First-principles data

compound & space group & functional & result \\
\hline
K2ZnSe2 (potassium zinc selenide) & Ibam & r²SCAN & cell volume 588.1 Å³; number of atoms in the cell 20 \\
Zr3TiTe8 & R-3m & rVV10 & volume of the conventional unit cell (hexagonal axes) 1135 Å³; number of atoms in the cell 36 \\
AlFe$_{14}$Cr & P4/mmm, no. 123 & r²SCAN & volume of the unit cell 189.9 Å³; number of atoms in the cell 16 \\
InCo$_{4}$Mn$_{2}$Sb & P4/mmm, no. 123 & GGA-PBE & unit cell volume 107.4 Å³; number of atoms in the cell 8 \\
Ta2PtS6 & P-3m1 & r²SCAN & cell volume 186.8 Å³; number of atoms in the cell 9; volume per atom 20.75 Å³ \\
InScN$_{2}$ & R$\bar{3}$m, no. 166 & GGA-PBEsol & unit-cell volume (hexagonal axes) 144.0 Å³; number of atoms in the cell 12 \\
Bi$_{2}$BaKO$_{6}$ & Fm$\bar{3}$m, no. 225 & r²SCAN & conventional cell volume 623.2 Å³; number of formula units Z 4 \\
KMg$_{4}$P$_{3}$O$_{12}$ & Pnnm, no. 58 & r²SCAN & cell volume 964.0 Å³; number of formula units Z 4 \\